Computed values

## Cu2CdAl3PS5 (space group P-4)
DFT-r2SCAN results
formation energy: -0.9 eV per atom

## zinc-blende CoN, at 9 gigapascals
DFT-r2SCAN results
volume: 9 Å³ per atom

## BaSc2(SeO3)4 (space group P-1)
DFT-r2SCAN results
highest mode slope: 2.3 cm-1/GPa
highest mode Gruneisen parameter: 0.10
least Gruneisen parameter of modes from 50 cm-1: 0.0
bulk modulus: 37 GPa

## SrPtGe₂Si (space group #107)
DFT-r2SCAN results
colour CIELAB (L*): 74
colour CIELAB (a*): 5
colour CIELAB (b*): 2
colour CIELAB (C*): 6

## Mg₂AlF₇ (space group #2), temperature: 300, grain: 20
DFT-r2SCAN results
lattice thermal conductivity along c at 300 K by the Boltzmann equation in r2SCAN: 7.71 W/(m K)

## C₁₃H₁₈N₂O₄ (space group #9)
r2SCAN+rVV10 results
electrons per atom (filled shells, C 2p): 2.8
band centre from the valence band top (filled shells, C 2p): -4.72 eV
electrons per atom (filled shells, H 1s): 0.6
band centre from the valence band top (filled shells, H 1s): -6.06 eV
electrons per atom (filled shells, O 2p): 4.9
band centre from the valence band top (filled shells, O 2p): -3.45 eV

## Ba₂Mg₃Zn₂ (space group #12)
DFT-r2SCAN results
shear modulus: 12.2 GPa
Young's modulus: 31.7 GPa
Poisson ratio: 0.30
density: 3.82 g/cm³
hydrostatic bulk modulus: 26.0 GPa
universal anisotropy index: 1.5

## Ca₂LaPaN₄ (space group #10)
DFT-r2SCAN results
field gradient Vzz (La): 16.8 ×10²¹ V/m²
field gradient's asymmetry (La): 0.91
quadrupole coupling size (La): 83.5 MHz
highest NQR line (La): 16.3 MHz
field gradient Vzz (Pa): 29.5 ×10²¹ V/m²
field gradient's asymmetry (Pa): 0.15

## Cs₂BaSrTe₂F₂ (space group #99), at 6 gigapascals
SCAN0 results
calculated band gap: 2.6 eV

## AgHg₂GaS₄ (space group #121), Hg vacancy (V_{Hg}), at the defect's most favorable μ limit
r2SCAN with HSE06 band edges results
remark: further charges may be stable
formation energy with Fermi level in mid gap: 1.51 eV

## HfNbMn₄ (space group #164)
DFT-r2SCAN results
resistivity times mean free path along worst axis: 37.9 ×10⁻¹⁶ Ω m²

## PdAu8In2 (space group C2/m)
DFT-r2SCAN results
states at the Fermi level per eV per atom of its element (Pd 4d): 0.36
states at the Fermi level per eV per atom of its element (Au 5d): 0.092
states at the Fermi level per eV per atom of its element (In 5s): 0.15
states at the Fermi level per eV per atom of its element (In 5p): 0.37

## Cu₂BiO₄ (space group #15), Si atom occupying a Bi lattice site (Si_{Bi}), sublattice concentration 1/4
DFT-r2SCAN results
substitution energy: -2.2 eV

## Pr3Sb5O12 (space group I-43m)
DFT-r2SCAN results
remark: without LO-TO splitting
highest zone-center phonon: 685 cm⁻¹

## La₃Cu₂Si₄ (space group #12)
DFT-r2SCAN results
field gradient Vzz (Cu): 2.45 ×10²¹ V/m²
field gradient's asymmetry (Cu): 0.45
quadrupole coupling size (Cu): 13.0 MHz
highest NQR line (Cu): 6.73 MHz

## largely disordered Zn3Hf on amorphous HfO2 with 2 O/nm² between them
DFT-r2SCAN results
remark: a learned potential made the glass; this method failed its lab check
effective work function: 3.748 eV

## Cu₂B₂SeS₃ (space group #5)
DFT-HSE06 results
complexity factor of the holes in HSE06: 1.4
hole mass in HSE06, in the lightest direction: 0.32 mₑ
hole mass in HSE06, in the heaviest direction: 2.30 mₑ
least vertical distance from the holes' band to the next, near its edge, in HSE06: 0.26 eV
assured complexity factor of the holes in HSE06: 1.4
assured density-of-states mass of the holes in HSE06: 0.74 mₑ

## bixbyite In2O3 (space group Ia-3), Zn on In's site next to interstitial F
PBE0 results
remark: Zn_In–F_i(0) can rearrange into a lower defect; the host may rearrange around Zn_In–F_i(0); Zn_In–F_i can rearrange into a lower defect
transition level above valence band (0/-1): 1.29 eV

## C₆H₁₂CoN₈O₈ (space group #2)
r2SCAN+rVV10 results
elastic constant (C44): 10.6 GPa
elastic constant (C55): 10.0 GPa
elastic constant (C66): 7.9 GPa
elastic constant (C14): 4.0 GPa
elastic constant (C15): 4.5 GPa
elastic constant (C16): -0.9 GPa

## Ni₈Ga₂B (space group #71)
DFT-r2SCAN results
mean Bader basin volume (Ni): 11.0 Å³
mean Bader basin volume (Ga): 11.1 Å³
mean Bader basin volume (B): 7.3 Å³

## ordered Hf₀.₇₅Zr₀.₂₅O₂ (space group #2), O vacancy (V_{O}), 2i, frac. coords. 0.43 0.35 0.83, growth conditions minimizing the defect's E_form
r2SCAN with HSE06 band edges results
remark: further charges may be stable
formation energy with Fermi level at valence band top (charge +2): -6.20 eV
formation energy with Fermi level at valence band top (charge +1): -2.73 eV
formation energy with Fermi level at valence band top (charge 0): 1.31 eV

## W₂RhAl (space group #139), keeping the W₂RhCo lattice
DFT-PBEsol results
resistivity from phonons at 300 K (in the basal plane): 25.37 μΩ cm
resistivity from phonons at 300 K (along c): 53.97 μΩ cm
electron-phonon coupling constant λ: 0.707
electrons' mean free path at 300 K: 3.404 nm

## PtAgCuAl (space group #47)
DFT-PBEsol results
density of states within about 0.2 eV of the Fermi level: 0.374 states/eV per atom
mean Fermi velocity: 7.044 10⁵ m/s
shear modulus (Hill average): 50.49 GPa
Young's modulus (Hill average): 137.9 GPa
Poisson's ratio (Hill average): 0.365
longitudinal speed of sound in a polycrystal: 4.544 km/s

## HfNb(PO₄)₃ (space group #161)
DFT-r2SCAN results
largest shear thickness coupling k2: 0.2 %
largest clamped film e31f: 0.12 C/m²
largest harvesting figure: 0.17 GPa